Simulation summary

r2SCAN+U+rVV10 predicts that CoCrF7 [P1] has a mass density of 3.13 g/cc and an energy relative to competing phases of 50 meV/atom.
r2SCAN meta-GGA gives a (101)-oriented surface of Ni2O(PO4) [I4_1/amd, tetragonal] (terminated by half a plane of O over O and 3 Ni and, on the other side, terminated by half a plane of O over 3 O) an average surface energy of the two slab faces of 1.62 J/m^2 and an average of the principal surface stresses (mean of both faces, tension positive) of 1.2 N/m.
r2SCAN meta-GGA predicts that Nb2Ni3Ir3 [Pmmm, orthorhombic] has a principal EFG component V_zz at the Nb site of 2.34 ×10²¹ V/m², a quadrupole asymmetry parameter for niobium of 0.86, a magnitude of the Nb quadrupole coupling constant of 18.1 MHz and a max. NQR freq. (Nb) of 2.83 MHz.
r2SCAN+SOC predicts that CB electrons in CdP4 (cadmium tetraphosphide) [P2_1/c, monoclinic] (remark: The undoped crystal's own electrons and holes change the coefficient by 10 μV/K or more up to 10¹⁸ per cm³ at 600 K and up to 10¹⁹ at 900 K, and the second set's often at heavier doping and lower temperature too. Those values hang on the gap, and on giving electrons and holes the same relaxation time. r2SCAN usually makes a gap too narrow. HSE06 gives these bands a gap of 1.03 eV) has a thermopower S with 1e+18 carriers/cm³ at 600 K of -568 μV/K, a thermopower S with 1e+19 carriers/cm³ at 600 K of -395 μV/K, a thermopower S with 1e+20 carriers/cm³ at 600 K of -210 μV/K and a thermopower S with 1e+21 carriers/cm³ at 600 K of -69 μV/K.
diffusion Monte Carlo on cohesion (with LDA's fixed nodes, against r2SCAN) gives Sr3Al2O6 (tristrontium aluminate) [I4/mmm, tetragonal] a DMC correction to E_coh of -0.02 eV/atom.
r2SCAN meta-GGA gives Mg2PtNpO8 [Cmmm, orthorhombic] a modulus of the Pt atomic spin moment with SO coupling of 0.39 μB and a modulus of the Np atomic spin moment with SO coupling of 0.82 μB.
r2SCAN meta-GGA gives Pr2Zn6Ge3 [P-62m] a K_0 of 85 GPa.
HSE06 hybrid DFT gives CuNiCr2O8 (112) [C2/m, monoclinic] (terminated by O over 2 O, O and Cr, from the bulk band edges) a surface ionization potential of 8.35 eV.
rev-vdW-DF2 gives AsFI2 [Cm] a CBM effective mass of 0.33 m0.
r2SCAN meta-GGA gives CsRbZnF5 [Pmmm] a computed energy band gap of 0.28 eV.
r2SCAN meta-GGA predicts that TaPt2 (110) [Pnma, orthorhombic] has a workfunction of 4.72 eV.
r2SCAN+rVV10 predicts that Cm4O3Br4 [Pmm2, orthorhombic] has a computed energy band gap of 0.71 eV.
BEEF-vdW gives a Hf-on-Zr substitution (HfZr) in ZrNbN2 [P6_3mc, hexagonal] (25% Hf doping) a mean density of states in a window of roughly ±0.4 eV centred on E_F of 0.380 states/eV per atom.
r2SCAN meta-GGA predicts that ThPSe [P4/nmm, tetragonal] has a Bader partial charge averaged over Th sites of 2.10 e, a Bader partial charge averaged over P sites of -0.91 e and a Bader partial charge averaged over Se sites of -1.19 e.
r2SCAN+rVV10 gives Rb4Sc3USe8 [R-3m, rhombohedral] a 3d-projected local density of states at the Fermi level per eV per scandium atom of 0.11, a 6d-projected local density of states at the Fermi level per eV per uranium atom of 0.078, a 5f-projected local density of states at the Fermi level per eV per uranium atom of 0.52 and a 4p-projected local density of states at the Fermi level per eV per selenium atom of 0.017.
r2SCAN meta-GGA gives beta-copper gallium oxide a dimensionless Fröhlich coupling strength for electrons of 1.63, an electron-polaron binding energy E_b of 70 meV, a polaron-renormalized electron effective mass of 1.1 m0 and an average longitudinal optical (LO) phonon energy of 43 meV.
r2SCAN meta-GGA predicts that Pd3Au4Bi [I4/mmm] has a principal EFG component V_zz at the Bi site of 33.1 ×10²¹ V/m², a quadrupole asymmetry parameter for bismuth of 0.00, a magnitude of the Bi quadrupole coupling constant of 337 MHz and a max. NQR freq. (Bi) of 56.2 MHz.
r2SCAN+rVV10 predicts that Ba4RhCu2Zn [P-6m2, hexagonal] has a width of the hyperbolic region of 0.00 eV and an average imaginary part of the interband relative permittivity (800–2500 nm) of 29.
r2SCAN+rVV10 gives SrMg2Sb2 [P-3m1] an energy above hull (E_hull) of 0.0 meV/atom, a cohesive energy per atom of 3.16 eV/atom, a mass density of 4.20 g/cc and a SOC-corrected formation energy of -0.931 eV/atom. Experimentally, it has a density of 4.2 g/cm³ (Al2CaSi2 type, X-ray density).
r2SCAN+U gives Ba3MnSn2O9 (0001) [P-3m1, trigonal] (terminated by half a plane of Mn over BaO3) an outward shift δz of outer Mn atoms with respect to mid-slab of -0.48 Å.
GGA-PBEsol gives a Mg-on-Sc substitution (MgSc) in ScZn2 [P-62m, hexagonal] (1 out of 9) a substitution energy E_sub of 0.85 eV.
r2SCAN+rVV10 predicts that Fe2VSe3 [P2_1/m, monoclinic] has an in-plane electron mass of 6.5 m0, an electron DOS effective mass of 6.5 m0, a CB effective density of states at 300 K of 4.2e+20 cm^-3, an energy separation to the next conduction band of the same spin of 0.20 eV, an effective hole mass of 0.55 m0 and an in-plane m_h* of 0.40 m0.
r2SCAN meta-GGA gives ZnAl3 [Cmmm, orthorhombic] an interband contribution to ε_2 at 3 eV of 8.5 and an interband contribution to ε_2 at 5 eV of 1.4.
HSE06 hybrid DFT predicts that CdLa3O [Pm-3m, cubic] has a lowest optical-branch frequency at the BZ center (negative for an imaginary mode) of 74.54 1/cm.